Calculated properties

Formula  System  Method  Remark  Result
amorphous LaAlO3  interstitial Ag, mean over sites  HSE06  this method missed its lab check; a learned potential made the glass; often inside a band  vertical level above valence band (charge +2 to +3) -0.54 eV; vertical level below conduction band (charge +2 to +3) 5.82 eV
non-crystalline In40O60  S-on-O substitution, avg. over sites  HSE06  this method missed its lab check; a learned potential made the glass; often inside a band  vertical level above valence band (charge +1 to +2) -0.16 eV; vertical level below conduction band (charge +1 to +2) 2.28 eV; vertical level above valence band (charge +1 to 0) 2.37 eV; vertical level below conduction band (charge +1 to 0) -0.25 eV
non-crystalline Si36.36O45.45N18.18  O vacancy, avg. over sites  HSE06  this method missed its lab check in oxides; a learned potential made the glass; HSE06 spreads holes too much in silica; only 3 of 6 sites gave a value; often inside a band  vertical level above valence band (charge -1 to -2) 6.21 eV; vertical level below conduction band (charge -1 to -2) -0.85 eV
non-crystalline Si33.33O66.67  Sc-on-Si substitution, avg. over sites  HSE06  this method missed its lab check; a learned potential made the glass; HSE06 spreads holes too much in silica  vertical level above valence band (charge 0 to -1) 4.16 eV; vertical level below conduction band (charge 0 to -1) 3.33 eV; vertical level above valence band (charge -1 to 0) 0.75 eV; vertical level below conduction band (charge -1 to 0) 6.75 eV
non-crystalline Ga40O60  Sb-on-Ga substitution, avg. over sites  HSE06  this method missed its lab check; a learned potential made the glass; only 3 of 6 sites gave a value  vertical level above valence band (charge -1 to 0) 3.03 eV; vertical level below conduction band (charge -1 to 0) 0.72 eV
non-crystalline Y40O60  O self-interstitial, avg. over sites  HSE06  this method missed its lab check; a learned potential made the glass; only 3 of 6 sites gave a value  vertical level above valence band (charge +1 to 0) 2.86 eV; vertical level below conduction band (charge +1 to 0) 2.29 eV
amorphous Si3N4  interstitial Cl, mean over sites  HSE06  this method missed its lab check in oxides; a learned potential made the glass; only 1 of 6 sites gave a value  vertical level above valence band (charge -1 to 0) 0.34 eV; vertical level below conduction band (charge -1 to 0) 3.57 eV
non-crystalline Ti33.33O66.67  Tl-on-Ti substitution, avg. over sites  HSE06  this method missed its lab check; a learned potential made the glass; only 1 of 6 sites gave a value  vertical level above valence band (charge -1 to 0) 0.16 eV; vertical level below conduction band (charge -1 to 0) 4.03 eV
non-crystalline Zr18.18Al18.18O63.64  Mn-on-Zr substitution, avg. over sites  HSE06  this method missed its lab check; a learned potential made the glass; often inside a band  vertical level above valence band (charge -1 to 0) 0.18 eV; vertical level below conduction band (charge -1 to 0) 5.04 eV
non-crystalline Hf16.67Si16.67O66.67  O self-interstitial, avg. over sites  HSE06  this method missed its lab check; a learned potential made the glass; only 1 of 6 sites gave a value  vertical level above valence band (charge 0 to -1) 6.21 eV; vertical level below conduction band (charge 0 to -1) -0.29 eV; vertical level above valence band (charge -1 to 0) 0.10 eV; vertical level below conduction band (charge -1 to 0) 5.83 eV